Computed values

Within DFT (r2SCAN), the (100) face of CsCl-type YAg (Ag termination above Y and, on the other side, Y termination above Ag) is found to have an avg. surface energy γs of 1.28 J/m² and a mean surface stress (fxx + fyy)/2 (tension positive) of 0.7 N/m. hexagonal Si3N4(0001) grown on hexagonal BN(0001), coincidence cell 2 was studied in r2SCAN+rVV10, where its interfacial work of separation equals 0.308 J/m², its shortest interatomic distance across the interface equals 1.62 Å and its interfacial dipole energy equals 0.467 eV. Within DFT (PBE), monoclinic Hg2SO4 (#13) is found to have a ΔHf of -0.94 eV atom⁻¹. In the lab, it shows a formation enthalpy of -176.5 kcal/mol (291 K). orthorhombic Pr2US5 (#62) was studied in DFT (r2SCAN), where its U–S nearest-neighbor distance equals 2.67 Å and its Pr–S nearest-neighbor distance equals 2.94 Å. Within r2SCAN+U, triclinic Mg3V5O4(BO3)4 (#1) is found to have a modulus of rigidity of 75.5 GPa, an elastic modulus (E) of 196 GPa, a Poisson's ratio of 0.29, a crystallographic density Dx of 3.85 g/cm^3, a bulk modulus of 156 GPa and an AU of 0.61. tetragonal Y2Ni3RhP4 (#115) was studied in DFT (r2SCAN), where its crystallographic density Dx equals 6.60 g/cm^3. monoclinic La3Pd4Sn7 (#12) was studied in DFT (r2SCAN), where its La 5d electron count per atom (filled states) equals 2.2, its centre of gravity of the occupied La 5d states with respect to the Fermi energy equals -2.49 eV, its La 4f electron count per atom (filled states) equals 0.2, its centre of gravity of the occupied La 4f states with respect to the Fermi energy equals -1.63 eV, its Pd 4d electron count per atom (filled states) equals 9.3 and its centre of gravity of the occupied Pd 4d states with respect to the Fermi energy equals -3.40 eV. orthorhombic Mg2SnO4 (#55) was studied in DFT (PBEsol), where its volume equals 11.2 A^3/atom. Within DFT (r2SCAN), triclinic AgAuF5 (#2) is found to have a single-crystal elastic constant C44 of 10.8 GPa, a single-crystal elastic constant C55 of 11.3 GPa, a single-crystal elastic constant C66 of 5.0 GPa, a single-crystal elastic constant C14 of 0.8 GPa, a single-crystal elastic constant C15 of -1.4 GPa and a single-crystal elastic constant C16 of 1.3 GPa. CrRuIr2 (P4/mmm) was studied in DFT (r2SCAN), where its Cr–Ir nearest-neighbor distance equals 2.68 Å and its Ru–Ir nearest-neighbor distance equals 2.68 Å. triclinic C7H8AuBrN2 (#2) was studied in r2SCAN+rVV10, where its ΔHf equals 0.06 eV atom⁻¹. Within DFT (PBEsol), trigonal Na3LaAs2 (#164) is found to have an incompressibility of 41 GPa. Substitutional Re on the Si site (Re_Si) (site 1 of 2) in 4H-SiC (#186) (1 in 16) was studied in DFT (PBEsol) (remark: doubtful), where its substitution energy equals 4.95 eV. Within DFT (r2SCAN), orthorhombic Ag5AuZn6 (#71) is found to have an average Bader charge of Ag of -0.27 e, an average Bader charge of Au of -0.82 e and an average Bader charge of Zn of 0.36 e. cubic Ba4MnTa3O12 (#229) was studied in r2SCAN+U, where its average Bader charge of Ba equals 1.58 e, its average Bader charge of Mn equals 1.54 e, its average Bader charge of Ta equals 2.84 e and its average Bader charge of O equals -1.36 e. melt-quenched amorphous As38Sb23Te39 was studied in r2SCAN with HSE06's shift (remark: a learned potential made the glass; this method failed a lab check: Tauc gap, between like materials), where its computed Eg (Tauc) equals 0.650 eV.